- Sc3IrZn3Ge2 [P-62m]: PBEsol + SOC relative increase in electrical resistivity with temperature at 300 K 0.36 % per K, volume resistivity at 77 K 8.4 micro-ohm cm, 8 nm wire resistivity at 300 K along the best of three axes 73 micro-ohm cm, current-weighted electron mean free path at 300 K 4.9 nm, Drude momentum relaxation time at 300 K 10 fs, electronic heat conductivity λ_e at 300 K by the Wiedemann–Franz–Lorenz law 14 W/(m·K)
- CaPd2Ge2 [I4/mmm]: r2SCAN relative increase in electrical resistivity with temperature at 300 K 0.35 % per K, volume resistivity at 77 K 4.7 micro-ohm cm, 8 nm wire resistivity at 300 K along the best of three axes 29 micro-ohm cm, current-weighted electron mean free path at 300 K 5.2 nm, Drude momentum relaxation time at 300 K 6.8 fs, electronic heat conductivity λ_e at 300 K by the Wiedemann–Franz–Lorenz law 31 W/(m·K)
- Ca6RhAg2 [P-62m]: r2SCAN relative increase in electrical resistivity with temperature at 300 K 0.35 % per K, volume resistivity at 77 K 5.2 micro-ohm cm, 8 nm wire resistivity at 300 K along the best of three axes 47 micro-ohm cm, current-weighted electron mean free path at 300 K 14 nm, Drude momentum relaxation time at 300 K 28 fs, electronic heat conductivity λ_e at 300 K by the Wiedemann–Franz–Lorenz law 29 W/(m·K)